First-principles data

[r2SCAN+rVV10 with HSE06 band edges] Zr₃GeO₈(101) contacted by W₂C(101) (remark: this method failed a lab check: a barrier's change between two metals on one substrate): ΦBn = 1.71 eV, ΦBp = 4.01 eV